Computed values

PBEsol+D3(BJ) gives Li$_{2}$HgBr$_{4}$ (Aem2) (remark: doubtful: it includes the strain energy of another functional's geometry) an energy difference ΔE with respect to the I$\bar{4}$2m ordered configuration of 20.21 meV atom⁻¹. DFT (PBEsol) gives CdHg2ZnS4 (Ama2) an energy difference ΔE with respect to the I$\bar{4}$2m ordered configuration of 14.71 meV atom⁻¹.